First-principles data

Crystal, Symmetry, System, Method, Remark, Result
monoclinic BaBOF3, P21/c, CB electrons, HSE06+SOC, -, (PF/τ)_max (600 K) 11 ×10¹⁰ W/(m K² s); (PF/τ)_max (900 K) 23 ×10¹⁰ W/(m K² s)
YMgTl, P63/mmc, -, r²SCAN, -, volumetric mass density 6.97 g/cc; E_compound − E_competing phases 64 meV per atom; cohesive energy 3.03 eV/atom; DOS at EF 0.18 per eV per atom
trigonal NiS2O6F2, P-3, temperature: 300 K, r2SCAN+U+rVV10, -, phonon frequency below which 50% of the heat is carried 58 cm⁻¹; phonon frequency below which 90% of the heat is carried 177 cm⁻¹
tetragonal Ga4SnSb2Se, I-42m, mobile holes (h⁺), HSE06+SOC, -, (PF/τ)_max (300 K) 6.4 ×10¹⁰ W/(m K² s); (PF/τ)_max (600 K) 24 ×10¹⁰ W/(m K² s); (PF/τ)_max (900 K) 46 ×10¹⁰ W/(m K² s)
tetragonal ordered AlSb0.5As0.5, P-4m2, temperature: 600 K, r2SCAN+rVV10, -, cubic force at classical thermal amplitudes (% of harmonic) 24; percentage contribution of four-phonon processes to the scattering of heat-carrying phonons 29; coherence contribution to lattice thermal conductivity in percent 0.00
tetragonal Mg30CoNbO32, P4/mmm, -, r2SCAN+U, -, number of 3d electrons per cobalt atom in filled states 7.9; occupied Co 3d band center relative to the valence band maximum -0.84 eV; number of 4d electrons per niobium atom in filled states 3.4; occupied Nb 4d band center relative to the valence band maximum -3.61 eV; number of 2p electrons per oxygen atom in filled states 5.5; occupied O 2p band center relative to the valence band maximum -5.35 eV
hexagonal RhInSb2, P63/mmc, -, r2SCAN+rVV10, -, volumetric mass density 8.08 g/cc; E_compound − E_competing phases 255 meV per atom; cohesive energy 3.68 eV/atom; DOS at EF 0.43 per eV per atom
Sr3GdCoO6, R-3c, -, r2SCAN+U, -, computed smallest direct gap 2.84 eV
tetragonal Ba4ZnTiTa2O12, I41/amd, -, r²SCAN, -, energy above hull (E_hull) 8 meV per atom; cohesive energy 6.39 eV/atom; volumetric mass density 7.50 g/cc; E_form (SOC) -3.174 eV/atom
Ba3FeTaNbO9, P3m1, -, HSE, doubtful, computed band gap 1.9 eV
monoclinic Ag2HgSnSeS3, Cm, -, r²SCAN, -, r2SCAN-calculated gap in the absence of spin-orbit effects 0.22 eV
trigonal BaLaAg2Sb2, P-3m1, -, r2SCAN+rVV10, -, V/N 29 Å3/atom